Crystal  Space group  Theory  Electrons per atom (filled shells, Sc 3d)  Electrons per atom (filled shells, In 5s)  Band centre from the valence band top (filled shells, In 5s) [eV]  Electrons per atom (filled shells, In 5p)  Electrons per atom (filled shells, S 3p)  Band centre from the valence band top (filled shells, S 3p) [eV]
Li₄Sc₃InS₈  R-3m, no. 166  r²SCAN  1.6  0.9  -6.25  1.6  5.0  -1.96